With DFT (r2SCAN), we obtain for Mg3Al2 [Cmmm] a spectral width of the hyperbolic regime of 0.00 eV and an absorptive part ε<sub>2</sub> of the interband dielectric function averaged from 800 to 2500 nm of 52. Calculations on LaAgAl<sub>3</sub> [No. 63] with DFT (r2SCAN) yield a spectral width of the hyperbolic regime of 0.00 eV and an absorptive part ε<sub>2</sub> of the interband dielectric function averaged from 800 to 2500 nm of 33. With DFT (r2SCAN), we obtain for La2Pd4InGa [P-3m1] a spectral width of the hyperbolic regime of 0.00 eV and an absorptive part ε<sub>2</sub> of the interband dielectric function averaged from 800 to 2500 nm of 26. With DFT (r2SCAN), we obtain for SmPdHg [P-62m] a spectral width of the hyperbolic regime of 0.00 eV and an absorptive part ε<sub>2</sub> of the interband dielectric function averaged from 800 to 2500 nm of 40. Calculations on Ca2Ni3IrSi4 [P-4m2] with DFT (r2SCAN) yield a spectral width of the hyperbolic regime of 0.00 eV and an absorptive part ε<sub>2</sub> of the interband dielectric function averaged from 800 to 2500 nm of 40. Calculations on Y<sub>3</sub>ScZn<sub>2</sub> [No. 26] with DFT (r2SCAN) yield a spectral width of the hyperbolic regime of 0.00 eV and an absorptive part ε<sub>2</sub> of the interband dielectric function averaged from 800 to 2500 nm of 38. With DFT (r2SCAN), we obtain for InGa2 [Imma] a spectral width of the hyperbolic regime of 0.00 eV and an absorptive part ε<sub>2</sub> of the interband dielectric function averaged from 800 to 2500 nm of 95. With DFT (r2SCAN), we obtain for La<sub>2</sub>Ag<sub>3</sub>AuAl<sub>4</sub> [No. 115] a spectral width of the hyperbolic regime of 0.00 eV and an absorptive part ε<sub>2</sub> of the interband dielectric function averaged from 800 to 2500 nm of 30. Calculations on DyNi2B2 [C2/c, no. 15] with DFT (r2SCAN) yield a spectral width of the hyperbolic regime of 0.00 eV and an absorptive part ε<sub>2</sub> of the interband dielectric function averaged from 800 to 2500 nm of 33. With DFT (r2SCAN), we obtain for AgInGa<sub>11</sub> [No. 12] a spectral width of the hyperbolic regime of 0.00 eV and an absorptive part ε<sub>2</sub> of the interband dielectric function averaged from 800 to 2500 nm of 111. With DFT (r2SCAN), we obtain for YZr<sub>2</sub>Zn [No. 99] a spectral width of the hyperbolic regime of 0.00 eV and an absorptive part ε<sub>2</sub> of the interband dielectric function averaged from 800 to 2500 nm of 42. With DFT (r2SCAN), we obtain for Ho<sub>3</sub>Pt<sub>4</sub> [No. 148] a spectral width of the hyperbolic regime of 0.00 eV and an absorptive part ε<sub>2</sub> of the interband dielectric function averaged from 800 to 2500 nm of 42. Calculations on MgAgZn<sub>2</sub> [No. 119] with DFT (r2SCAN) yield a spectral width of the hyperbolic regime of 0.00 eV and an absorptive part ε<sub>2</sub> of the interband dielectric function averaged from 800 to 2500 nm of 59. With DFT (r2SCAN), we obtain for YbNiGa [No. 62] a spectral width of the hyperbolic regime of 0.00 eV and an absorptive part ε<sub>2</sub> of the interband dielectric function averaged from 800 to 2500 nm of 45. Calculations on CaAu<sub>3</sub>In<sub>2</sub> [No. 191] with DFT (r2SCAN) yield a spectral width of the hyperbolic regime of 0.00 eV and an absorptive part ε<sub>2</sub> of the interband dielectric function averaged from 800 to 2500 nm of 40. Calculations on Ni<sub>5</sub>GaB<sub>2</sub> [No. 71] with DFT (r2SCAN) yield a spectral width of the hyperbolic regime of 0.00 eV and an absorptive part ε<sub>2</sub> of the interband dielectric function averaged from 800 to 2500 nm of 44. Calculations on Y2Pt2Ga [C2/c] with DFT (r2SCAN) yield a spectral width of the hyperbolic regime of 0.00 eV and an absorptive part ε<sub>2</sub> of the interband dielectric function averaged from 800 to 2500 nm of 39. With DFT (r2SCAN), we obtain for WNi<sub>4</sub>Ru [No. 65] a spectral width of the hyperbolic regime of 0.00 eV and an absorptive part ε<sub>2</sub> of the interband dielectric function averaged from 800 to 2500 nm of 66. Calculations on Sc2IrAl3 [R-3m] with DFT (r2SCAN) yield a spectral width of the hyperbolic regime of 0.00 eV and an absorptive part ε<sub>2</sub> of the interband dielectric function averaged from 800 to 2500 nm of 38. Calculations on SrFe3Ge2 [P63/mmc] with DFT (r2SCAN) yield a spectral width of the hyperbolic regime of 0.00 eV and an absorptive part ε<sub>2</sub> of the interband dielectric function averaged from 800 to 2500 nm of 24. Calculations on Ti<sub>9</sub>In<sub>2</sub>Ga [No. 123] with DFT (r2SCAN) yield a spectral width of the hyperbolic regime of 0.00 eV and an absorptive part ε<sub>2</sub> of the interband dielectric function averaged from 800 to 2500 nm of 28. Calculations on Ba<sub>2</sub>PtAuZn [No. 11] with DFT (r2SCAN) yield a spectral width of the hyperbolic regime of 0.00 eV and an absorptive part ε<sub>2</sub> of the interband dielectric function averaged from 800 to 2500 nm of 28. With DFT (r2SCAN), we obtain for Ba<sub>3</sub>Cu<sub>2</sub>Ga<sub>3</sub> [No. 12] a spectral width of the hyperbolic regime of 0.00 eV and an absorptive part ε<sub>2</sub> of the interband dielectric function averaged from 800 to 2500 nm of 32. Calculations on La<sub>2</sub>RhPd<sub>3</sub>Sn<sub>2</sub> [No. 156] with DFT (r2SCAN) yield a spectral width of the hyperbolic regime of 0.00 eV and an absorptive part ε<sub>2</sub> of the interband dielectric function averaged from 800 to 2500 nm of 19. Calculations on SrCu2In [R-3m] with DFT (r2SCAN) yield a spectral width of the hyperbolic regime of 0.30 eV and an absorptive part ε<sub>2</sub> of the interband dielectric function averaged from 800 to 2500 nm of 16. Calculations on LaAu<sub>2</sub>Ga<sub>2</sub> [No. 139] with DFT (r2SCAN) yield a spectral width of the hyperbolic regime of 0.00 eV and an absorptive part ε<sub>2</sub> of the interband dielectric function averaged from 800 to 2500 nm of 31. Calculations on Ca4Au5Si2 [P2/m] with DFT (r2SCAN) yield a spectral width of the hyperbolic regime of 0.21 eV and an absorptive part ε<sub>2</sub> of the interband dielectric function averaged from 800 to 2500 nm of 33. Calculations on La<sub>2</sub>PdIn [No. 123] with DFT (r2SCAN) yield a spectral width of the hyperbolic regime of 0.00 eV and an absorptive part ε<sub>2</sub> of the interband dielectric function averaged from 800 to 2500 nm of 34. Calculations on Sr4RhAg2 [C2/m] with DFT (r2SCAN) yield a spectral width of the hyperbolic regime of 0.00 eV and an absorptive part ε<sub>2</sub> of the interband dielectric function averaged from 800 to 2500 nm of 27. Calculations on MgPd<sub>5</sub>Bi [No. 123] with DFT (r2SCAN) yield a spectral width of the hyperbolic regime of 0.00 eV and an absorptive part ε<sub>2</sub> of the interband dielectric function averaged from 800 to 2500 nm of 36.